First-principles data

CaIrF₆ (No. 148); r²SCAN; cell volume (hexagonal axes): 358.8 Å³; number of formula units Z: 3; volume per atom: 14.95 Å³
V2RuPt (I4/mmm); r²SCAN; cell volume (8 atoms): 110.8 Å³
CuSc₂Se₄ (No. 227); r²SCAN+rVV10; cell volume: 1273 Å³; number of formula units Z: 8
LiBS₂ (lithium metathioborate) (No. 160); GGA-PBE; cell volume (hexagonal axes): 184.8 Å³; number of formula units Z: 3
SrHg₄S₅ (No. 166); PET-OMAD-S (machine-learned potential); cell volume (hexagonal axes, Z = 3): 642.5 Å³
Po₂S (No. 160); r²SCAN+rVV10; cell volume (hexagonal axes, Z = 3): 284.0 Å³; volume per atom: 31.56 Å³
Cu₂CoAl₂ (No. 139); PET-OMat-S (machine-learned potential); cell volume (Z = 2): 129.7 Å³
LaBiO₂Se (No. 11); HSE06; cell volume: 210.7 Å³; number of formula units Z: 2; volume per atom: 21.07 Å³
RbFe2O4 (I-4); r²SCAN; cell volume (14 atoms): 244.0 Å³; volume per atom: 17.43 Å³
TiBeSi2 (I4/mmm); r²SCAN; cell volume: 208.3 Å³; number of atoms in the cell: 16; volume per atom: 13.02 Å³
AgAuAl2Se4 (I-4); optB88-vdW; cell volume: 409.2 Å³; number of atoms in the cell: 16
Zn4SSe3 (I-42m); r²SCAN; cell volume: 350.4 Å³; number of atoms in the cell: 16
ordered Ga₀.₅Al₀.₅N (No. 8); GGA-PBEsol; cell volume (16 atoms): 174.7 Å³; volume per atom: 10.92 Å³
zinc-blende MgSe (F-43m); GGA-PBE; cell volume: 215.4 Å³; number of formula units Z: 4; volume per atom: 26.93 Å³
orthorhombic silicon(IV) sulfide; r²SCAN+D3(BJ); cell volume (12 atoms): 289.6 Å³; volume per atom: 24.14 Å³
B₄N₃Sb (No. 38); PET-OMAD-S (machine-learned potential); cell volume (16 atoms): 175.8 Å³
Mg₅Ag₄In₄ (No. 87); r²SCAN; cell volume (26 atoms): 554.6 Å³
n = 2 Ruddlesden–Popper Sr₃Ti₂O₇; r²SCAN; cell volume (Z = 2): 309.8 Å³; volume per atom: 12.91 Å³
TaSbSe₅ (No. 107); MACE-MPA-0 (machine-learned potential); cell volume: 662.8 Å³; number of formula units Z: 2
Co₄W₂Si₃Ge (No. 38); r²SCAN+rVV10; cell volume: 246.6 Å³; number of formula units Z: 2
BaCaAuO₂Cl (No. 10); SevenNet-0 (machine-learned potential); cell volume: 281.2 Å³; number of atoms in the cell: 12; volume per atom: 23.43 Å³
hcp elemental tin; PBE+rVV10L; cell volume (2 atoms): 54.28 Å³
diamond-cubic germanium (No. 227); PET-OMat-S (machine-learned potential); cell volume (8 atoms): 191.9 Å³
La₂Ag₂ZnHgGa₄ (No. 21); r²SCAN; cell volume: 419.9 Å³; number of atoms in the cell: 20